formula; symmetry; theory; result
tetragonal Au2 La3 Zn1; P4/mmm; r2SCAN meta-GGA; "Im ε_inter at ħω = 3 eV 5.5; Im ε_inter at ħω = 5 eV 9.3"
orthorhombic Ga1 Ir2 Sc2; Immm; r2SCAN meta-GGA; "Im ε_inter at ħω = 3 eV 17; Im ε_inter at ħω = 5 eV 9.5"
monoclinic Mg3 Ni1 Y1; P21/m; r2SCAN meta-GGA; "Im ε_inter at ħω = 3 eV 10; Im ε_inter at ħω = 5 eV 3.5"
orthorhombic Cu2 Mg2 Zn1; Immm; r2SCAN meta-GGA; "Im ε_inter at ħω = 0.5 eV 38; Im ε_inter at ħω = 0.75 eV 66; Im ε_inter at ħω = 1 eV 30; Im ε_inter at ħω = 1.25 eV 13; Im ε_inter at ħω = 1.5 eV 11; Im ε_inter at ħω = 2 eV 8.7"